Within r2SCAN, IrPTe [Pbca] is found to have a vibrational Helmholtz energy A_vib at 50 K of 41 meV atom⁻¹, a vibrational Helmholtz energy A_vib at 100 K of 38 meV atom⁻¹, a vibrational Helmholtz energy A_vib at 200 K of 24 meV atom⁻¹, a vibrational Helmholtz energy A_vib at 298 K of 0.0 meV atom⁻¹, a vibrational Helmholtz energy A_vib at 600 K of -116 meV atom⁻¹ and a vibrational Helmholtz energy A_vib at 1000 K of -327 meV atom⁻¹. Y3In4 [R-3] was studied in r2SCAN, where its distance between the nearest yttrium and indium atoms equals 3.12 Å and its minimum In–In interatomic distance equals 3.16 Å.